According to r²SCAN+rVV10, C₁₈H₁₃BrN₂O in P1̄, triclinic has a mean electron effective mass of 6.20 m_e.